{"compound": "orthorhombic SrCaSn", "space_group": "Pnma", "system": "temperature: 300, doping: 18", "method": "scattering in proportion to the density of states in r2SCAN with spin-orbit coupling", "Seebeck coefficient with 10¹⁸ electrons per cm³ at 300 K, with scattering in proportion to the density of states [μV/K]": -314, "Seebeck coefficient with 10¹⁸ holes per cm³ at 300 K, with scattering in proportion to the density of states [μV/K]": 415}